Simulation summary

Formula & Space group & System & Theory & Remark & ΔE_f [eV per atom] \\
\hline
ordered Zn0.2Hg0.8Se0.4Te0.6 & I-4m2 & - & r²SCAN+rVV10 & - & -0.24 \\
Cs3AtO4 & Imm2 & - & r²SCAN+rVV10 & - & -1.22 \\
BaNb7O9 & P4/mmm & - & r²SCAN & - & -2.52 \\
Cd2SnCuO4 & Imm2 & - & r²SCAN+D3(BJ) & doubtful: it includes the strain energy of another functional's geometry & -0.96 \\
SrMgZnSb2O8 & P3 & - & r²SCAN & - & -1.97 \\
ordered Sn0.1Si0.5Ge0.4 & Imm2 & - & r²SCAN & - & 0.06 \\
Rb2CeBr6 & P21/c & - & r²SCAN+rVV10 & - & -1.93 \\
Ba6Pd3Au & P21/m & - & r²SCAN & - & -0.52 \\
Zr6GeTe2 & P-62m & - & r²SCAN & - & -0.72 \\
Zr2MoPd & P4/mmm & - & r²SCAN & - & -0.41 \\
Ni3Si0.75Ga0.25 & Pm-3m & random alloy & r²SCAN & - & -0.40 \\
V4Pd & Fmmm & - & HSE06 & doubtful: it includes the strain energy of another functional's geometry & -0.13 \\